Computed values

| Crystal | Space group | Functional | b-axis hole effective mass [m0] | Hole mass m_h at 12 degrees from [101] [m0] | Valence-band hole effective mass at an angle of 27° to c [m0] |
|---|---|---|---|---|---|
| Cu2HfSeS2 | #12 | r2SCAN | 0.38 | 1.7 | 4.8 |